First-principles data

Within DFT (r2SCAN), 2H-CuInO<sub>2</sub> (for T = 300 K) is found to have a force from third-order IFCs as % of that from second-order IFCs at classical thermal displacements of 19, a percent 4-phonon contribution to τ⁻¹ of heat-carrying phonons of 8 and an off-diagonal contribution to lattice thermal conductivity in percent of 1. Within DFT (r2SCAN), LaAuSn (F-43m, no. 216) (for T = 300 K) is found to have a force from third-order IFCs as % of that from second-order IFCs at classical thermal displacements of 17, a percent 4-phonon contribution to τ⁻¹ of heat-carrying phonons of 14 and an off-diagonal contribution to lattice thermal conductivity in percent of 2. alpha-Nb<sub>2</sub>C (Pnma, no. 62) (for T = 600 K) was studied in DFT (r2SCAN), where its force from third-order IFCs as % of that from second-order IFCs at classical thermal displacements equals 16, its percent 4-phonon contribution to τ⁻¹ of heat-carrying phonons equals 17 and its off-diagonal contribution to lattice thermal conductivity in percent equals 0.00. Within DFT (r2SCAN), AgZn<sub>2</sub>BO<sub>4</sub> (I-42m, no. 121) (for T = 600 K) is found to have a force from third-order IFCs as % of that from second-order IFCs at classical thermal displacements of 24, a percent 4-phonon contribution to τ⁻¹ of heat-carrying phonons of 24 and an off-diagonal contribution to lattice thermal conductivity in percent of 13. Within DFT (r2SCAN), FeZrTe (F-43m) (at 600 K) is found to have a force from third-order IFCs as % of that from second-order IFCs at classical thermal displacements of 16, a percent 4-phonon contribution to τ⁻¹ of heat-carrying phonons of 8 and an off-diagonal contribution to lattice thermal conductivity in percent of 2. Within DFT (r2SCAN), AuCd-type MoPt (for T = 600 K) is found to have a force from third-order IFCs as % of that from second-order IFCs at classical thermal displacements of 20, a percent 4-phonon contribution to τ⁻¹ of heat-carrying phonons of 17 and an off-diagonal contribution to lattice thermal conductivity in percent of 1. Within DFT (r2SCAN), Ca<sub>2</sub>MgMnSe<sub>4</sub> (P2/m, no. 10) (for T = 600 K) is found to have a force from third-order IFCs as % of that from second-order IFCs at classical thermal displacements of 28, a percent 4-phonon contribution to τ⁻¹ of heat-carrying phonons of 25 and an off-diagonal contribution to lattice thermal conductivity in percent of 21. Within DFT (r2SCAN), ferroelectric orthorhombic ZrO<sub>2</sub> (for T = 600 K) is found to have a force from third-order IFCs as % of that from second-order IFCs at classical thermal displacements of 17, a percent 4-phonon contribution to τ⁻¹ of heat-carrying phonons of 6 and an off-diagonal contribution to lattice thermal conductivity in percent of 18. YN (P63/mmc) (at 600 K) was studied in DFT (r2SCAN), where its force from third-order IFCs as % of that from second-order IFCs at classical thermal displacements equals 18, its percent 4-phonon contribution to τ⁻¹ of heat-carrying phonons equals 8 and its off-diagonal contribution to lattice thermal conductivity in percent equals 1. MnP<sub>4</sub>O<sub>11</sub> (P2<sub>1</sub>/c, no. 14) (for T = 300 K) was studied in r2SCAN+U, where its force from third-order IFCs as % of that from second-order IFCs at classical thermal displacements equals 13. BaSeO3 (P21/m) (at 300 K) was studied in DFT (r2SCAN), where its force from third-order IFCs as % of that from second-order IFCs at classical thermal displacements equals 17, its percent 4-phonon contribution to τ⁻¹ of heat-carrying phonons equals 18 and its off-diagonal contribution to lattice thermal conductivity in percent equals 9. Mg3BN3 (P63/m) (at 300 K) was studied in DFT (r2SCAN), where its force from third-order IFCs as % of that from second-order IFCs at classical thermal displacements equals 13, its percent 4-phonon contribution to τ⁻¹ of heat-carrying phonons equals 4 and its off-diagonal contribution to lattice thermal conductivity in percent equals 3. Within DFT (r2SCAN), Ba<sub>2</sub>RhO<sub>3</sub>F (P4/nmm, no. 129) (for T = 300 K) is found to have a force from third-order IFCs as % of that from second-order IFCs at classical thermal displacements of 20, a percent 4-phonon contribution to τ⁻¹ of heat-carrying phonons of 12 and an off-diagonal contribution to lattice thermal conductivity in percent of 8. Within DFT (r2SCAN), BaAl<sub>2</sub>O<sub>4</sub> (Ama2, no. 40) (for T = 300 K) is found to have a force from third-order IFCs as % of that from second-order IFCs at classical thermal displacements of 15. Within DFT (r2SCAN), Y<sub>3</sub>CuSiS<sub>7</sub> (P6<sub>3</sub>, no. 173) (for T = 600 K) is found to have a force from third-order IFCs as % of that from second-order IFCs at classical thermal displacements of 23, a percent 4-phonon contribution to τ⁻¹ of heat-carrying phonons of 10 and an off-diagonal contribution to lattice thermal conductivity in percent of 24. Within DFT (r2SCAN), 8H-ZnS (P63mc) (at 300 K) is found to have a force from third-order IFCs as % of that from second-order IFCs at classical thermal displacements of 21, a percent 4-phonon contribution to τ⁻¹ of heat-carrying phonons of 17 and an off-diagonal contribution to lattice thermal conductivity in percent of 1.